Calculated properties

compound	symmetry	case	method	DOS within ~0.4 eV of EF [states/eV per atom]
PdNiGe	P4/nmm	As substituting for Ni, 1 in 8	N12	0.446
Mo3 Nb1 Se7 Te1	P3m1, no. 156	-	HSE06+D3(BJ)	0.217
La6 P2 Se3 Sn1	P-1, no. 2	point defect Te_Se (site 1 of 2), site fraction 1/9	HSE06	0.296
Pd1 Rh1 Sc2	P4/mmm, no. 123	-	LDA	0.632